formula & symmetry & case & functional & remark & surface energy [J/m²] \\
\hline
HfCoAl2 (0 0 1) & Cmcm, #63 & 6.6 Å thick layer & HISS & doubtful: it includes the strain energy of another functional's geometry & 2.43 \\